{"formula": "elpasolite Rb2NaYF6", "sg": "Fm-3m", "xc": "r2SCAN meta-GGA", "unit cell volume [Å³]": 688.4, "number of atoms in the cell": 40}
{"formula": "Mo4SnV", "sg": "Cmmm, No. 65", "xc": "DFT (PBEsol)", "unit cell volume [Å³]": 187.5, "number of atoms in the cell": 12}
{"formula": "Sc6Si2Sn", "sg": "Immm, No. 71", "xc": "r2SCAN meta-GGA", "unit cell volume (Z = 4) [Å³]": 765.0}
{"formula": "N5NbTi4", "sg": "C2/m, No. 12", "xc": "PET-OMAD-S (machine-learned potential)", "unit cell volume (Z = 2) [Å³]": 190.7}